compound & space group & case & functional & remark & result \\
\hline
hexagonal AlN(112̄0) covered by monoclinic ScAl₃N₄(010) [wurtzite (11-20)] & - & - & r2SCAN+rVV10 & - & W_sep 4.95 J/m^2; minimum distance across the interface d_min 1.84 Å; interfacial dipole energy -0.846 eV \\
B2 IrAl & - & biaxially strained by +1.5% in the (110) plane & r2SCAN+rVV10 & - & volume 13.6 Å3/atom \\
orthorhombic Ta₆NbW₅ & Immm & - & r2SCAN meta-GGA & - & reflectance at 450 nm 49 %; reflectance at 550 nm 47 %; reflectance at 633 nm 53 %; reflectance at 650 nm 55 % \\
tetragonal Hf₂Al & I4/mcm & - & MS-B86bl & - & volume 20.2 Å3/atom \\
Y5O4(SeO3)2Cl3 & C2/m & - & r2SCAN meta-GGA & - & average partial charge on yttrium by Bader partitioning 2.26 e; average partial charge on selenium by Bader partitioning 2.14 e; average partial charge on chlorine by Bader partitioning -0.78 e; average partial charge on oxygen by Bader partitioning -1.32 e \\
Fdd2 Ag2O3(110) on Pnma SrV2O6(101) & - & - & r2SCAN+rVV10 & - & W_sep 0.93 J/m^2; minimum distance across the interface d_min 2.23 Å; interfacial dipole energy 0.95 eV \\
Ba3Pd3Au & C2/m & - & r2SCAN meta-GGA & - & volume 29.5 Å3/atom \\
orthorhombic Pb₃SnSe₃Te & Amm2 & neutral Te_Se center (next to 5 Pb and 1 Sn), 32-atom cell, chemical potentials of the pure elements & MS0 & doubtful: it includes the strain energy of another functional's geometry & E_f 0.20 eV \\
rhombohedral Ba₂CaB₆O₁₂ & R3̄c & (101̄10) surface, O-terminated, with O and O beneath, from the bulk band edges & r2SCAN meta-GGA & - & VBM depth below vacuum 6.78 eV \\
orthorhombic HgZn₂Te₃ & Cmc2₁ & - & HSE06 hybrid DFT & - & theoretical band gap E_g 1.47 eV \\
tetragonal HfRhIn₅ & P4/mmm & - & r2SCAN meta-GGA & - & volume 21.5 Å3/atom \\
monoclinic FrCrV₂O₇ & P2/c & - & r2SCAN+U & - & mean local plus induced spin moment per Cr atom 3 μB \\